Computed values

Task: estimate the r²SCAN result for FeNi$_4$Cu$_3$ (space group #139).
Answer: 11 component of the elastic stiffness tensor in Voigt notation 256 GPa, 12 component of the elastic stiffness tensor in Voigt notation 145 GPa, 13 component of the elastic stiffness tensor in Voigt notation 175 GPa, 33 component of the elastic stiffness tensor in Voigt notation 234 GPa, 44 component of the elastic stiffness tensor in Voigt notation 126 GPa and 66 component of the elastic stiffness tensor in Voigt notation 107 GPa

Task: estimate the r2SCAN+rVV10 result for NaTl2SbCl6 (space group P21/c).
Answer: atomic volume 28.1 Å3/atom

Q: What does LDA give for ammonium chloride phase III?
A: The effective isotropic shear modulus μ is 17.7 GPa, the E (polycrystalline average) is 45.7 GPa, the aggregate Poisson's ratio is 0.287, the elastic modulus C$_{11}$ is 55.8 GPa, the elastic modulus C$_{12}$ is 25.6 GPa and the elastic modulus C$_{13}$ is 25.6 GPa.

Task: estimate the r2SCAN+rVV10 with HSE06 band edges result for N replacing Te (N$_{\mathrm{Te}}$) in Cd$_4$Te$_3$Se (space group #25) (Wyckoff position 2g (0, 0.26, 0.76)).
Answer: charge-state transition level (0/−) referenced to the VBM 0.04 eV and charge-state transition level (0/−) under the CBM 1.35 eV

Task: estimate the r²SCAN result for Mg4ScPS4 (space group I4/m).
Answer: E$_{form}$ -1.62 eV/atom

Q: What does r²SCAN give for Yb2ScTaO6 (space group P21/c)?
A: The ytterbium 5d occupation number per atom is 0.9, the occupied Yb 5d band centre relative to the VBM is -6.40 eV, the ytterbium 4f occupation number per atom is 13.7, the occupied Yb 4f band centre relative to the VBM is -0.09 eV, the scandium 3d occupation number per atom is 1.2 and the occupied Sc 3d band centre relative to the VBM is -6.27 eV.

Q: What does r²SCAN give for SbO2F (space group Cc) (at 600 K)?
A: The ω at 50% κ$_{ph}$ accumulation (100 nm grains) is 89 1/cm and the ω at 90% κ$_{ph}$ accumulation (100 nm grains) is 172 1/cm.

Q: What does linear response in PBEsol give for HfZrCu$_2$Ga$_2$ (space group #187)?
A: The electron-phonon coupling constant λ is 0.21.